Computed values

| Compound | Functional | Remark | Result |
|---|---|---|---|
| AlP(110)/RuS<sub>2</sub>(100) interface | r2SCAN+rVV10 with HSE06 band edges | - | band offset VBM(AlP) − VBM(RuS<sub>2</sub>) 0.169 eV; band offset CBM(AlP) − CBM(RuS<sub>2</sub>) 0.686 eV |
| CdGeAs<sub>2</sub>(110)/InGaP<sub>2</sub>(112) [zincblende (110)] interface | HSE06 hybrid DFT | not checked against measurements | band offset VBM(CdGeAs<sub>2</sub>) − VBM(InGaP<sub>2</sub>) 0.43 eV; band offset CBM(CdGeAs<sub>2</sub>) − CBM(InGaP<sub>2</sub>) -0.91 eV |